Computed values

CsIn2AcBr6 (space group R3); HSE; computed min. direct gap: 4.06 eV; computed fundamental gap including spin–orbit effects: 3.79 eV; computed spin-orbit-corrected direct band-gap energy: 3.96 eV